First-principles data

CuNaC2 (space group P4/mmm) by SCAN → cell volume V 67.53 Å³, number of formula units Z 1
AlBe2La (space group Cmmm) by r2SCAN → conventional cell volume 164.6 Å³, number of atoms in the cell 8, volume per atom 20.57 Å³
W2N3I3 (space group Pm) by rVV10 → unit cell volume 194.0 Å³, number of formula units Z 1
CuNiSrGe2 (space group I-4m2) by r2SCAN → conventional cell volume (10 atoms) 180.4 Å³, volume per atom 18.04 Å³